Within PET-MAD-S 1.6 (machine-learned potential), Au<sub>2</sub>CuPbTe<sub>4</sub> (space group I-42m, no. 121) is found to have a unit cell volume (16 atoms) of 500.8 Å³ and a volume per atom of 31.30 Å³.

BaMg<sub>3</sub>Se<sub>4</sub> (space group P6<sub>3</sub>/mmc, no. 194) was studied in HSE06, where its unit cell volume (Z = 2) equals 379.3 Å³ and its volume per atom equals 23.71 Å³.